PET-MAD-S 1.6+D3(BJ) (machine-learned potential) gives La₂SSe₂ in Immm, No. 71 a K_0 of 40 GPa.
LDA gives TiTaFeCo in F-43m a Poisson's ratio (Hill) of 0.398, a polycrystalline P-wave velocity of 5.142 km/s, a transverse wave speed c_T in a polycrystalline solid of 2.113 km/s and a Debye temperature from elastic constants of 303.9 K.
r²SCAN with HSE06 band edges predicts that interstitial P in HfSiO4 in I41/amd (remark: further charges may be stable) has a FWHM at 300 K of the luminescence from hole capture by a centre of charge -1 of 0.72 eV.
r²SCAN+rVV10 gives the niobium bromide NbBr₄ in C2/m, No. 12 (at 300 kelvin) a lattice thermal conductivity (κ_l) along [100] of 0.69 W/m·K, a LTC along the b-axis of 4.3 W/m·K and a lattice part of the thermal conductivity along c of 0.69 W/m·K.
LDA predicts that the lithium platinum antimonide Li₂PtSb in F4̄3m, No. 216 has a density of states within about 0.2 eV of the Fermi energy of 0.292 states/eV per atom and an average v_F of 8.461 10⁵ m/s.
r²SCAN gives intermetallic ZrTiCu₂Sn₄ in P4mm, No. 99 an imaginary part of the interband dielectric function at 0.5 eV of 46, an imaginary part of the interband dielectric function at 0.75 eV of 34, an imaginary part of the interband dielectric function at 1 eV of 22, an imaginary part of the interband dielectric function at 1.25 eV of 26, an imaginary part of the interband dielectric function at 1.5 eV of 30 and an imaginary part of the interband dielectric function at 2 eV of 27.
r²SCAN predicts that intermetallic Y₃Ru₃InGa₈ in Pm3̄m, No. 221 has a V_zz at the In nucleus of 0.00 ×10²¹ V/m², a V_zz at the Ga nucleus of 10.5 ×10²¹ V/m², a quadrupole asymmetry parameter for gallium of 0.00, a Ga quadrupolar coupling constant C_Q (absolute value) of 43.5 MHz and a max. NQR freq. (Ga) of 21.8 MHz.
PET-OMat-S (machine-learned potential) gives intermetallic MgZnLa₂In₂ in Cmcm, No. 63 a ΔH_f of -0.35 eV atom⁻¹.